Calculations on NbClF8 [Pcca, orthorhombic] with r2SCAN+rVV10 yield a mean Nb Bader volume of 8.6 Å³, a mean Cl Bader volume of 13.7 Å³ and a mean F Bader volume of 15.1 Å³. With r²SCAN, we obtain for BiZr2Sc2As [I4mm, tetragonal] a D(E_F) with spin-orbit interaction of 1.00 per eV per atom. With HSE06+D3(BJ), we obtain for PbPdS4 [P2/m, monoclinic] (on the lattice of PdSnS4) a computed band gap of 0.0 eV. With r2SCAN+rVV10, we obtain for KMgAs [P4/nmm] (at 300 K) a phonon frequency below which 50% of the heat is carried of 68 1/cm and a phonon frequency below which 90% of the heat is carried of 150 1/cm. Calculations on Al3NiPt2 [R3m, rhombohedral] (+1% biaxial strain in the (11-20) plane) with r²SCAN yield an electronic DOS in a window of about ±0.2 eV centered on the Fermi energy of 0.442 states/eV per atom, an energy relative to the unstrained structure of 1.051 meV atom⁻¹ and a mean biaxial stress (tension positive) of 1.032 GPa. Calculations on In2Au8Y [C2/m, monoclinic] with r²SCAN yield an interband ε_2 at 0.5 eV of 100, an interband ε_2 at 0.75 eV of 65, an interband ε_2 at 1 eV of 45, an interband ε_2 at 1.25 eV of 28, an interband ε_2 at 1.5 eV of 21 and an interband ε_2 at 2 eV of 18. Calculations on C14H14Br2N4Pb [P2/c, monoclinic] with r2SCAN+rVV10 yield an average Bader charge of Pb of 1.23 e, an average Bader charge of C of 0.24 e, an average Bader charge of N of -1.07 e, an average Bader charge of H of 0.07 e and an average Bader charge of Br of -0.65 e. Calculations on Ga2Au2Sr [P4/nmm, tetragonal] with r²SCAN yield a superconducting pairing gap of 0.23 meV, a superconducting gap spread of 28 %, a London penetration length of 49 nm, a coherence length of 410 nm, an electronic heat capacity coefficient renormalised by electron-phonon coupling of 7.9 mJ/(K² mol of formula units) and a sum of the spin-up and spin-down DOS at the Fermi energy of 0.40 per eV per atom. With r²SCAN, we obtain for FrYS2 [P63/mmc] an enthalpy of formation of -2.1 eV/atom. With r2SCAN+rVV10 with HSE06 band edges, we obtain for La on Sr's site in rock-salt SrSe [Fm-3m] (remark: further charges may be stable) a transition level ε(0/+1) measured from the VBM of 3.02 eV and a transition level ε(0/+1) measured down from the CBM of 0.05 eV. Calculations on BaSiP2O8 [C2/m, monoclinic] with r²SCAN yield an rms vibrational amplitude of barium along a single axis at T = 298 K of 0.088 Å, an rms vibrational amplitude of silicon along a single axis at T = 298 K of 0.062 Å, an rms vibrational amplitude of phosphorus along a single axis at T = 298 K of 0.061 Å and an rms vibrational amplitude of oxygen along a single axis at T = 298 K of 0.085 Å. With r²SCAN, we obtain for Zn4STe3 [I-42m, tetragonal] an enthalpy of formation of -0.6 eV/atom. With r²SCAN, we obtain for a (123)-oriented surface of FeMo5Ta6 [Immm, orthorhombic] a surface energy per unit area of 2.9 J/m². Calculations on C8H8Cl2CoN2S2 [C2/c, monoclinic] with r2SCAN+rVV10 yield a formation energy relative to the convex hull of 228 meV atom⁻¹, a cohesive energy of 4.72 eV/atom and a ρ of 1.92 g/cm3. Calculations on CuDy2RbS4 [Cmcm, orthorhombic] with r²SCAN yield a minimum copper–sulfur bond distance d_min of 2.33 Å, a minimum dysprosium–sulfur bond distance d_min of 2.70 Å and a minimum rubidium–sulfur bond distance d_min of 3.20 Å. Calculations on RhCoMg2Sb2 [Ibam, orthorhombic] with r²SCAN yield a minimum cobalt–antimony bond distance d_min of 2.59 Å and a minimum magnesium–rhodium bond distance d_min of 2.72 Å.